formula  space group  functional  result
Y2RuAlC  P4/mmm, no. 123  r2SCAN  2p-projected electron count per C site in the occupied bands 3.2; centre of gravity of the occupied C 2p states with respect to the Fermi energy -3.74 eV
Cs2NaMnO4  P2_1/m, no. 11  r2SCAN+U  5p-projected electron count per Cs site in the occupied bands 5.9; VBM-referenced center of mass of the occupied Cs 5p partial DOS -7.98 eV; 3d-projected electron count per Mn site in the occupied bands 4.8; VBM-referenced center of mass of the occupied Mn 3d partial DOS -4.25 eV; 2p-projected electron count per O site in the occupied bands 5.0; VBM-referenced center of mass of the occupied O 2p partial DOS -2.75 eV
Ta6O  C2/m, no. 12  r2SCAN  5d-projected electron count per Ta site in the occupied bands 3.9; centre of gravity of the occupied Ta 5d states with respect to the Fermi energy -2.12 eV; 2p-projected electron count per O site in the occupied bands 4.8; centre of gravity of the occupied O 2p states with respect to the Fermi energy -8.49 eV
BaAgZn  P6_3/mmc, no. 194  r2SCAN  5p-projected electron count per Ba site in the occupied bands 6.0; centre of gravity of the occupied Ba 5p states with respect to the Fermi energy -14.09 eV; 4d-projected electron count per Ag site in the occupied bands 9.9; centre of gravity of the occupied Ag 4d states with respect to the Fermi energy -5.05 eV; 3d-projected electron count per Zn site in the occupied bands 10; centre of gravity of the occupied Zn 3d states with respect to the Fermi energy -7.52 eV
HfTiC  Pmmn, no. 59  r2SCAN  5d-projected electron count per Hf site in the occupied bands 3.0; centre of gravity of the occupied Hf 5d states with respect to the Fermi energy -2.03 eV; 3d-projected electron count per Ti site in the occupied bands 2.8; centre of gravity of the occupied Ti 3d states with respect to the Fermi energy -2.35 eV; 2p-projected electron count per C site in the occupied bands 3.4; centre of gravity of the occupied C 2p states with respect to the Fermi energy -3.49 eV
Sc5Ga  Cmmm, no. 65  r2SCAN  3d-projected electron count per Sc site in the occupied bands 1.8; centre of gravity of the occupied Sc 3d states with respect to the Fermi energy -1.06 eV; 4s-projected electron count per Ga site in the occupied bands 1.3; centre of gravity of the occupied Ga 4s states with respect to the Fermi energy -6.32 eV; 4p-projected electron count per Ga site in the occupied bands 2.9; centre of gravity of the occupied Ga 4p states with respect to the Fermi energy -1.91 eV
La4Ni3Si  Pmm2, no. 25  r2SCAN  5d-projected electron count per La site in the occupied bands 2.4; centre of gravity of the occupied La 5d states with respect to the Fermi energy -1.81 eV; 4f-projected electron count per La site in the occupied bands 0.2; centre of gravity of the occupied La 4f states with respect to the Fermi energy -1.49 eV; 3d-projected electron count per Ni site in the occupied bands 8.8; centre of gravity of the occupied Ni 3d states with respect to the Fermi energy -1.90 eV
Ba12Pd6Ag  Im-3, no. 204  r2SCAN  5p-projected electron count per Ba site in the occupied bands 6.0; centre of gravity of the occupied Ba 5p states with respect to the Fermi energy -14.31 eV; 4d-projected electron count per Pd site in the occupied bands 9.7; centre of gravity of the occupied Pd 4d states with respect to the Fermi energy -2.74 eV; 4d-projected electron count per Ag site in the occupied bands 10; centre of gravity of the occupied Ag 4d states with respect to the Fermi energy -4.24 eV
Y3Pt2Ge3  Cmcm  r2SCAN  4d-projected electron count per Y site in the occupied bands 2.0; centre of gravity of the occupied Y 4d states with respect to the Fermi energy -2.76 eV; 5d-projected electron count per Pt site in the occupied bands 8.9; centre of gravity of the occupied Pt 5d states with respect to the Fermi energy -3.86 eV; 4s-projected electron count per Ge site in the occupied bands 1.4; centre of gravity of the occupied Ge 4s states with respect to the Fermi energy -9.07 eV
Ni2(OH)3Cl  R-3m  r2SCAN+U  3p-projected electron count per Cl site in the occupied bands 5.6; VBM-referenced center of mass of the occupied Cl 3p partial DOS -3.20 eV
BaAs2Te4  Fdd2  r2SCAN+rVV10  5s-projected electron count per Te site in the occupied bands 1.9; VBM-referenced center of mass of the occupied Te 5s partial DOS -10.75 eV; 5p-projected electron count per Te site in the occupied bands 4.4; VBM-referenced center of mass of the occupied Te 5p partial DOS -2.35 eV
ZnAl2Te2Se2  P1, no. 1  r2SCAN+rVV10  3d-projected electron count per Zn site in the occupied bands 10; VBM-referenced center of mass of the occupied Zn 3d partial DOS -6.64 eV; 3p-projected electron count per Al site in the occupied bands 1.7; 5s-projected electron count per Te site in the occupied bands 1.7; VBM-referenced center of mass of the occupied Te 5s partial DOS -10.68 eV; 5p-projected electron count per Te site in the occupied bands 4.6
Mn4BiSb3  Pmm2, no. 25  r2SCAN  3d-projected electron count per Mn site in the occupied bands 5.5; centre of gravity of the occupied Mn 3d states with respect to the Fermi energy -3.44 eV; 6s-projected electron count per Bi site in the occupied bands 1.8; centre of gravity of the occupied Bi 6s states with respect to the Fermi energy -11.37 eV; 6p-projected electron count per Bi site in the occupied bands 3.7; centre of gravity of the occupied Bi 6p states with respect to the Fermi energy -3.08 eV
BaLaAgTeSe2  Cmcm, no. 63  r2SCAN+rVV10  4d-projected electron count per Ag site in the occupied bands 9.8; VBM-referenced center of mass of the occupied Ag 4d partial DOS -3.98 eV; 5p-projected electron count per Ba site in the occupied bands 6.0; VBM-referenced center of mass of the occupied Ba 5p partial DOS -13.09 eV; 5d-projected electron count per La site in the occupied bands 1.9; 4f-projected electron count per La site in the occupied bands 0.2
Sc5IrBi2  Pnma, no. 62  r2SCAN  3d-projected electron count per Sc site in the occupied bands 1.8; centre of gravity of the occupied Sc 3d states with respect to the Fermi energy -1.89 eV; 5d-projected electron count per Ir site in the occupied bands 8.0; centre of gravity of the occupied Ir 5d states with respect to the Fermi energy -3.04 eV; 6s-projected electron count per Bi site in the occupied bands 1.7; centre of gravity of the occupied Bi 6s states with respect to the Fermi energy -11.57 eV
La4N2SeS2  C2/m  r2SCAN+rVV10  4p-projected electron count per Se site in the occupied bands 4.5; VBM-referenced center of mass of the occupied Se 4p partial DOS -2.32 eV; 3p-projected electron count per S site in the occupied bands 4.8; VBM-referenced center of mass of the occupied S 3p partial DOS -1.91 eV
KAuPSeS2  C2/m, no. 12  r2SCAN+rVV10  3p-projected electron count per K site in the occupied bands 6.0; VBM-referenced center of mass of the occupied K 3p partial DOS -13.15 eV; 5d-projected electron count per Au site in the occupied bands 9.6; VBM-referenced center of mass of the occupied Au 5d partial DOS -3.16 eV; 3p-projected electron count per P site in the occupied bands 3.0; 4p-projected electron count per Se site in the occupied bands 4.6
AsTe5  Cmmm, no. 65  r2SCAN+rVV10  5p-projected electron count per Te site in the occupied bands 4.0; centre of gravity of the occupied Te 5p states with respect to the Fermi energy -3.17 eV
PtHBr  Ama2, no. 40  r2SCAN+rVV10  5d-projected electron count per Pt site in the occupied bands 8.8; VBM-referenced center of mass of the occupied Pt 5d partial DOS -2.25 eV; 1s-projected electron count per H site in the occupied bands 1.0; VBM-referenced center of mass of the occupied H 1s partial DOS -6.32 eV; 4p-projected electron count per Br site in the occupied bands 5.3; VBM-referenced center of mass of the occupied Br 4p partial DOS -2.85 eV
SrMg2AuSi  I4mm, no. 107  r2SCAN  5d-projected electron count per Au site in the occupied bands 9.8; centre of gravity of the occupied Au 5d states with respect to the Fermi energy -4.95 eV; 3p-projected electron count per Si site in the occupied bands 4.2; centre of gravity of the occupied Si 3p states with respect to the Fermi energy -1.98 eV
MnCoSi2  P4/mmm  r2SCAN  3d-projected electron count per Mn site in the occupied bands 6.3; centre of gravity of the occupied Mn 3d states with respect to the Fermi energy -2.13 eV; 3d-projected electron count per Co site in the occupied bands 8.1; centre of gravity of the occupied Co 3d states with respect to the Fermi energy -2.69 eV; 3p-projected electron count per Si site in the occupied bands 2.8; centre of gravity of the occupied Si 3p states with respect to the Fermi energy -5.83 eV
C5H4BrNO  Pna2_1, no. 33  r2SCAN+rVV10  2p-projected electron count per C site in the occupied bands 2.7; VBM-referenced center of mass of the occupied C 2p partial DOS -5.06 eV; 1s-projected electron count per H site in the occupied bands 0.6; VBM-referenced center of mass of the occupied H 1s partial DOS -6.23 eV; 2p-projected electron count per O site in the occupied bands 4.7; VBM-referenced center of mass of the occupied O 2p partial DOS -4.51 eV
ordered SrIn1.5Ga0.5  Cm, no. 8  r2SCAN  4p-projected electron count per Ga site in the occupied bands 2.5; centre of gravity of the occupied Ga 4p states with respect to the Fermi energy -2.62 eV
TiNb2AuN  P4/mmm, no. 123  r2SCAN  3d-projected electron count per Ti site in the occupied bands 2.8; centre of gravity of the occupied Ti 3d states with respect to the Fermi energy -2.07 eV; 4d-projected electron count per Nb site in the occupied bands 4.1; centre of gravity of the occupied Nb 4d states with respect to the Fermi energy -2.57 eV; 5d-projected electron count per Au site in the occupied bands 9.5; centre of gravity of the occupied Au 5d states with respect to the Fermi energy -5.26 eV